## FeNi5Pt2 (Pbam)
r²SCAN results
states at the Fermi level: 0.71 per eV per atom

## In1 La1 Pd1 Pt1 (P-6m2), nickel substitutional on platinum (Ni_Pt), 1/8 substitution
BLYP results
remark: doubtful: it includes the strain energy of another functional's geometry
substitution energy: 1.3 eV

## Au1 Bi1 Sr1 Te3 (P21/m)
r2SCAN shifted to the HSE06 gap + SOC results
refractive index at 589 nm (at 23° from c): 3.74
refractive index at 589 nm (along b): 4.01
refractive index at 589 nm (at 12° from a): 4.43

## C6H8N6 (C2/c)
r2SCAN+rVV10 results
nearest neighbours (C–H): 1.08 Å
nearest neighbours (C–N): 1.32 Å
nearest neighbours (N–N): 1.35 Å

## Bi1 Br4 Se2 (P-1)
r2SCAN+rVV10 results
field gradient Vzz (Bi): 6.85 ×10²¹ V/m²
field gradient's asymmetry (Bi): 0.15
quadrupole coupling size (Bi): 69.9 MHz
highest NQR line (Bi): 11.6 MHz

## LaMnN2 (Pmmn)
r²SCAN results
density: 6.86 g/cm³
energy above competing phases: -43 meV/atom
cohesive energy: 5.33 eV/atom

## S4 V1 Zr2 (C2/m)
r²SCAN results
elastic constant (C46): -2.5 GPa

## Au2 Mg1 Sr1 (Pnma)
r²SCAN results
colour CIELAB (L*): 83
colour CIELAB (a*): 2
colour CIELAB (b*): 7
colour CIELAB (C*): 7

## Hg1 S4 Zn3 (P-43m)
r²SCAN results
electronic permittivity: 6.12
ionic permittivity: 4.63
refractive index: 2.47
birefringence: 0.000
reflectance below the gap: 0.180
electronic polarisability: 25.3 Å³ per formula unit

## LaAgGeTe3 (P21/m), at 300 K
r2SCAN+rVV10 results
median free path (heat carriers): 15 nm
median speed (heat carriers): 1.5 km/s
median lifetime (heat carriers): 9.0 ps

## Ge3 Mg4 Sr1 (P4/mmm)
vdW-DF-C09 results
density of states within about 0.2 eV of the Fermi level: 0.157 states/eV per atom

## H6 Li2 Pt1 (Fm-3m), uniaxial strain ε = -2% along [110]
HSE06+BSE results
energy of the lowest bright exciton: 4.695 eV
refractive index at 589 nm with excitons: 2.270

## Y3CuSiS7 (P63), Mg on Y's site, in the growth that favours it most
r2SCAN with HSE06 band edges results
remark: further charges may be stable
formation energy with Fermi level at valence band top (charge +1): 1.63 eV
formation energy with Fermi level at valence band top (charge 0): 1.50 eV
formation energy with Fermi level at valence band top (charge -1): 2.08 eV

## Fe1 Nb6 Sn1 (Pm-3)
r²SCAN results
largest spin moment within a sphere: 2.76 μB

## La2 Pt6 Sb1 Si1 (Pmmn)
r²SCAN results
field gradient Vzz (La): -2.80 ×10²¹ V/m²
field gradient's asymmetry (La): 0.85
quadrupole coupling size (La): 14.0 MHz
highest NQR line (La): 2.76 MHz
field gradient Vzz (Si): -2.13 ×10²¹ V/m²
field gradient's asymmetry (Si): 0.56

## Hf3 In1 Pd4 (P4/mmm)
r²SCAN results
reflectance (450 nm): 34 %
reflectance (550 nm): 39 %
reflectance (633 nm): 49 %
reflectance (650 nm): 52 %

## Ir3Pt (P4/mmm)
LDA results
density of states within about 0.4 eV of the Fermi level: 1.068 states/eV per atom

## Ni2CoAl (I4/mmm)
r²SCAN results
interband ε2 (0.5 eV): 46
interband ε2 (0.75 eV): 37
interband ε2 (1 eV): 34
interband ε2 (1.25 eV): 35
interband ε2 (1.5 eV): 31
interband ε2 (2 eV): 23

## hexagonal La2O3 (P-3m1), silicon–zirconium defect pair (Si_La–Zr_La)
r²SCAN results
remark: the host may rearrange around Si_La–Zr_La(0)
metastable transition level above valence band (0/-1): 4.04 eV

## Fe6Pd12Au (R-3)
r²SCAN results
resistivity times mean free path along worst axis: 14.3 ×10⁻¹⁶ Ω m²
spin polarisation of current: 82 %

## Al4 Sc1 Ta1 (F-43m), lanthanum substitutional on scandium (La_Sc), 1/4 substitution
HSE06 results
substitution energy: 1.3 eV

## As2 Cr2 Eu1 (I4/mmm), (001) face, terminated by half a layer of Eu, with As beneath
r²SCAN results
outer atoms move out from slab middle (Eu): -0.49 Å

## BaPd2Al2 (P4/nmm)
r²SCAN results
density: 6.23 g/cm³
energy above competing phases: 70 meV/atom
cohesive energy: 4.17 eV/atom
states at Fermi level: 0.55 per eV per atom

## Ge2 O6 Ti1 (C2/c), vanadium substitutional on titanium
r2SCAN with HSE06 band edges results
transition level above valence band (+1/0): 2.69 eV
transition level below conduction band (+1/0): 2.44 eV
transition level above valence band (0/-1): 3.65 eV
transition level below conduction band (0/-1): 1.48 eV